Calculated properties

1. LaNi6Cu6 (Immm): DFT-r2SCAN V/N 13 A^3/atom
2. La2Pt4In5 (Fmmm): DFT-r2SCAN spectral position of the reflectivity minimum 420 nm, reflectance at the dip minimum 44 %
3. YTi2Rh2 (I4/mmm), neutral Ti vacancy, 25-atom cell: HSE12s density of states N(E) averaged over approximately E_F ± 0.4 eV 0.766 states/eV per atom
4. ZrNi7 (P-6m2): GAM density of states N(E) averaged over approximately E_F ± 0.2 eV 1.466 states/eV per atom, spin polarization ratio near the Fermi energy -69.44 %, largest local magnetic moment (spin contribution) 0.676 Bohr magnetons
5. Y2Ru3Si5 (Ibam): DFT-r2SCAN unscreened plasma energy of the conduction electrons 1.68 eV, unscreened plasma energy (minimum over polarisation directions) 1.11 eV, lowest plasmon excitation energy 18.78 eV, solar-weighted absorptance of an optically thick sample 52 %, fraction of daylight transmitted by a 10-nm-thick film 28 %, width of the photon-energy range with hyperbolic dispersion 0.00 eV
6. V2(PO4)3 (P-1): DFT-HSE06 calculated band-gap energy 2.1 eV
7. LiFeCl4 (I-4): HISS (remark: doubtful: it relaxed to a cell whose proportions differ from the given one's by over 8%) electron effective mass 7.62 m_e
8. Fe4Ta2O9 (Cc): r²SCAN+U hole effective density of states (Nv) at 300 K 1.1e+21 cm^-3, valence-band separation E_v1 − E_v2 within the VBM spin channel 0.00 eV, separation of the valence-band edges of the two spin channels 0.03 eV
9. PrPtF7 (P2_1/c): DFT-r2SCAN avg. Bader vol. (Pr) 16.5 Å³, avg. Bader vol. (Pt) 12.2 Å³, avg. Bader vol. (F) 14.9 Å³
10. CaI2 on In2Se3-oct: r²SCAN+rVV10 with HSE06 band edges conduction band offset ΔE_c (positive if lower in the bottom layer) 2.94 eV
11. Ca5Pd6Ge6 (Im-3m), (110) surface plane: DFT-r2SCAN surface energy per unit area 1.2 J/m^2
12. Ga3B2P3Sb2 (R3m), +0.5% biaxial strain in the (0001) plane: DFT-PBEsol density of states N(E) averaged over approximately E_F ± 0.2 eV 0.118 states/eV per atom, ΔE vs. the undeformed cell 0.480 meV per atom, average in-plane normal stress (+ tensile, − compressive) 0.743 GPa